First-principles data

PBEsol gives body-centered cubic vanadium a unit cell volume of 25.93 Å³ and a number of atoms in the cell of 2.
PBEsol gives TaWB3 (space group Cmcm) a unit cell volume (Z = 4) of 190.4 Å³ and a volume per atom of 9.520 Å³.
r2SCAN gives In2Al2NP3 (space group Cm) a unit cell volume of 326.9 Å³ and a number of atoms in the cell of 16.
r2SCAN predicts that NdRhIn5 (space group P4/mmm) has a unit cell volume of 164.1 Å³ and a number of formula units Z of 1.
r2SCAN gives Bi4SeTe5 (space group Imm2) a unit cell volume of 664.1 Å³, a number of formula units Z of 2 and a volume per atom of 33.20 Å³.
r2SCAN+SOC predicts that MgAgCu2 (space group I4/mmm) has a unit cell volume of 115.6 Å³ and a number of formula units Z of 2.
r2SCAN predicts that Sc2Hf5NbN8 (space group P4/mmm) has a unit cell volume (Z = 1) of 182.2 Å³ and a volume per atom of 11.39 Å³.
PET-MAD-S 1.6 (machine-learned potential) gives MgZrPdAg (space group F-43m) a unit cell volume of 289.0 Å³ and a number of atoms in the cell of 16.
r2SCAN predicts that BaMg6Tl2 (space group P4/mmm) has a unit cell volume of 242.6 Å³, a number of formula units Z of 1 and a volume per atom of 26.96 Å³.
r2SCAN+rVV10 gives Ba3ZnO4 (space group I4/mcm) a unit cell volume (Z = 4) of 587.5 Å³.
PET-OMat-S (machine-learned potential) predicts that In6AlSb7 (space group Cm) has a unit cell volume (Z = 2) of 995.2 Å³.
PET-OMat-S (machine-learned potential) gives LaZr2Pd2 (space group I4/mmm) a unit cell volume (Z = 2) of 238.5 Å³ and a volume per atom of 23.85 Å³.
PBE gives Sc2MgSnO6 (space group P-6m2) a unit cell volume of 124.4 Å³, a number of formula units Z of 1 and a volume per atom of 12.44 Å³.
rVV10 predicts that Ni2AgGe (space group P4/mmm) has a unit cell volume of 55.08 Å³ and a number of atoms in the cell of 4.
SevenNet-0 (machine-learned potential) gives Ce2S2Te (space group P-3m1) a unit cell volume of 144.6 Å³ and a number of formula units Z of 1.
HSE06 gives CaBePH (space group P4/nmm) a unit cell volume (Z = 2) of 112.2 Å³.
PET-MAD-S 1.6 (machine-learned potential) predicts that RuCuIn (space group P4/nmm) has a unit cell volume of 90.98 Å³ and a number of formula units Z of 2.
LDA predicts that C15 TiCo2 (space group Fd-3m) has a unit cell volume (Z = 8) of 274.4 Å³.
HSE06 gives YLaNi4Ga2 (space group P-6m2) a unit cell volume (8 atoms) of 137.2 Å³.
PET-MAD-S 1.6 (machine-learned potential) predicts that Ga3AlP2As2 (space group P3m1) has a unit cell volume of 172.7 Å³ and a number of formula units Z of 1.
r2SCAN+rVV10 predicts that AgScSe2 (space group I4_1md) has a unit cell volume of 350.9 Å³, a number of formula units Z of 4 and a volume per atom of 21.93 Å³.
TM gives CuInSO (space group C2/m) a unit cell volume (Z = 4) of 278.2 Å³ and a volume per atom of 17.39 Å³.
PBEsol gives iron selenide (space group P6_3/mmc) a unit cell volume (Z = 2) of 59.04 Å³.
PBEsol predicts that AlCo (space group R-3m) has a unit cell volume (hexagonal axes, 6 atoms) of 71.71 Å³ and a volume per atom of 11.95 Å³.
HSE06 predicts that LaNdCu2O2Se2 (space group Pmma) has a unit cell volume (16 atoms) of 287.5 Å³.
vdW-DF-cx gives NaBa2Cu3S5 (space group C2/m) a unit cell volume of 911.7 Å³ and a number of atoms in the cell of 44.
r2SCAN gives Ni9Al6Si10 (space group R3m) a unit cell volume (hexagonal axes, Z = 3) of 982.5 Å³ and a volume per atom of 13.10 Å³.
PBEsol gives rock-salt americium phosphide a unit cell volume (8 atoms) of 178.6 Å³.
rev-vdW-DF2 gives PdMoSe4 (space group P2/m) a unit cell volume (6 atoms) of 125.2 Å³.
PBEsol gives ZnHgTe2 (space group Cm) a unit cell volume of 741.7 Å³ and a number of formula units Z of 6.
PBEsol predicts that LuFe6Ge3Si3 (space group P-6m2) has a unit cell volume (Z = 1) of 164.7 Å³.
PBEsol gives PtNiAl3 (space group P3m1) a unit cell volume of 73.70 Å³ and a number of atoms in the cell of 5.